Simulation summary

[r²SCAN] tetragonal Ba2SnBi2(100) (P4/mbm), 8.4 Å thick film: work function = 2.58 eV